Computed values

When Na3BP2O8 in C2/c is calculated with r2SCAN shifted to the HSE06 gap, the refractive index in the long-wavelength limit is 1.53, the high-frequency dielectric constant ε_∞ is 2.33, the n(589 nm) is 1.54, the zero-frequency electronic birefringence Δn(0) is 0.015, the birefringence (λ = 589 nm) is 0.015 and the Abbe number V_d is 86. When BaF4 in P21/m is calculated with r2SCAN shifted to the HSE06 gap, the refractive index in the long-wavelength limit is 2.16, the high-frequency dielectric constant ε_∞ is 4.67, the zero-frequency electronic birefringence Δn(0) is 1.589, the birefringence (λ = 589 nm) is 2.262 and the photon energy hν at the 1 per micron onset of direct absorption is 3.13 eV.